According to r2SCAN, rhombohedral ClF2Rb (R-3m) has a cell volume V (hexagonal axes, 12 atoms) of 310.3 Å³. At the rVV10 level, trigonal S2Se4Sn2Ti (P-3m1) shows a volume of the conventional unit cell of 222.0 Å³ and a number of formula units Z of 1. At the r2SCAN+rVV10 level, orthorhombic InS (Pbca) shows a volume of the conventional unit cell of 385.8 Å³ and a number of formula units Z of 8. According to rigid-ion Morse (force field), BaSrZr2O6 (Amm2) (remark: doubtful) has a unit cell volume (20 atoms) of 291.5 Å³.